First-principles data

Within PET-OMat-S (machine-learned potential), Al3CoTi (P3m1) is found to have a bulk modulus of 109 GPa. MoTa (P4/nmm) was studied in PET-OMAD-S (machine-learned potential), where its bulk modulus equals 216 GPa.